crystal & symmetry & theory & remark & result \\
\hline
L12 TiPt$_3$ & - & GGA-PBE & - & unit cell volume (4 atoms) 61.52 Å³; volume per atom 15.38 Å³ \\
Pt$_5$Ge & Cmmm, No. 65 & GGA-PBEsol & - & unit cell volume (Z = 2) 179.1 Å³ \\
Sn$_2$TaSe$_6$ & R$\bar{3}$, No. 148 & r²SCAN+D3(BJ) & - & unit cell volume (hexagonal axes, Z = 3) 698.2 Å³ \\
AlBP$_2$ & P3m1, No. 156 & GGA-PBE & - & unit cell volume (Z = 1) 64.49 Å³ \\
PtNi2Si6 & I4/mmm & MACE-MPA-0 (machine-learned potential) & - & unit cell volume (18 atoms) 260.3 Å³ \\
FeCo$_4$Ga & P3m1, No. 156 & r²SCAN & - & unit cell volume 68.70 Å³; number of atoms in the cell 6 \\
Co (cobalt) & Fd$\bar{3}$m, No. 227 & MEAM (force field) & - & unit cell volume 275.7 Å³; number of atoms in the cell 24 \\
In$_4$SnSe$_4$ & Pa$\bar{3}$, No. 205 & r²SCAN & - & unit cell volume (72 atoms) 2152 Å³ \\
Mn3PdPt2Ni6 & C2/m & HSE03 & - & unit cell volume (Z = 2) 324.4 Å³; volume per atom 13.51 Å³ \\
Li2Mn3CoNi3Ga2Ge & Imm2 & r²SCAN & - & unit cell volume (Z = 2) 290.6 Å³ \\
CuZnAs & Cmcm, No. 63 & r²SCAN+rVV10 & - & unit cell volume (12 atoms) 194.2 Å³ \\
HfTa4Si3 & I4/mcm & r²SCAN & - & unit cell volume (32 atoms) 515.8 Å³ \\
TiSSe & P3m1, No. 156 & PBE+D3(BJ) & - & unit cell volume 57.95 Å³; number of atoms in the cell 3 \\
Zn$_3$Al$_2$S$_5$Se & R3, No. 146 & HSE & - & unit cell volume (hexagonal axes, Z = 3) 710.0 Å³; volume per atom 21.52 Å³ \\
Mn$_4$Sb$_2$O$_9$ & P$\bar{3}$c1, No. 165 & r²SCAN & - & unit cell volume 351.6 Å³; number of atoms in the cell 30; volume per atom 11.72 Å³ \\
AlSnO3 & P-31m & MACE-MPA-0+D3(BJ) (machine-learned potential) & - & unit cell volume (10 atoms) 138.9 Å³; volume per atom 13.89 Å³ \\
YRh$_3$P & I4mm, No. 107 & PET-OMAD-S (machine-learned potential) & - & unit cell volume (Z = 2) 159.7 Å³; volume per atom 15.97 Å³ \\
Ge6SiC & Cm & GGA-PBEsol & - & unit cell volume (Z = 2) 306.1 Å³ \\
SrCaZnGa & F$\bar{4}$3m, No. 216 & HSEsol & - & unit cell volume 421.8 Å³; number of formula units Z 4 \\
Ga3Al2N5 & Imm2 & GGA-PBEsol & - & unit cell volume 220.2 Å³; number of formula units Z 2 \\
Zr$_2$TaMoC$_4$ & P2/m, No. 10 & GGA-PBEsol & - & unit cell volume (8 atoms) 91.89 Å³ \\
Sc2SbSe & Pnma & r²SCAN+rVV10 & - & unit cell volume (16 atoms) 370.0 Å³ \\
CsRhSn$_4$ & I4/mcm, No. 140 & r²SCAN & - & unit cell volume (24 atoms) 774.5 Å³; volume per atom 32.27 Å³ \\
GdY3V4O16 & C222 & r²SCAN & - & unit cell volume 644.2 Å³; number of atoms in the cell 48 \\
PbZr$_3$O$_2$ & P$\bar{4}$m2, No. 115 & r²SCAN+rVV10 & - & unit cell volume (Z = 12) 1217 Å³ \\
Li$_2$HgSiTe$_4$ & I$\bar{4}$2m, No. 121 & HSE06+D3 & - & unit cell volume (Z = 2) 451.0 Å³ \\
LiRa$_2$(BO$_3$)F$_2$ & P$\bar{4}$2$_1$m, No. 113 & r²SCAN & - & unit cell volume 271.1 Å³; number of formula units Z 2 \\
SrZn$_2$Ga$_3$ & P6/mmm, No. 191 & PET-OMat-S (machine-learned potential) & - & unit cell volume 122.6 Å³; number of atoms in the cell 6; volume per atom 20.43 Å³ \\
BeMn$_3$Te$_4$ & P3m1, No. 156 & r²SCAN & not the ground state & unit cell volume (Z = 1) 239.1 Å³; volume per atom 29.89 Å³ \\
SrPdIn$_3$ & I4mm, No. 107 & r²SCAN & - & unit cell volume (Z = 2) 257.3 Å³ \\
L12 CrNi3 & Pm-3m & HSE & doubtful & unit cell volume 46.03 Å³; number of formula units Z 1 \\
Li6CoF8 & Fm-3m & r²SCAN+U & - & unit cell volume (Z = 4) 544.8 Å³; volume per atom 9.080 Å³ \\